Simulation summary

compound; space group; case; method; remark; γel [mJ/(mol K²)]
Sr2YCu3O6; P4/mmm; (101)-oriented surface, 3.6 Å thin film; PBEsol+DMFT; doubtful: the result may have an error that comes from the set-up or the analysis; 85.30
HfTiVTe6; P3m1; biaxially strained by +1.6% in the (0001) plane; PBEsol+DMFT; -; 41.067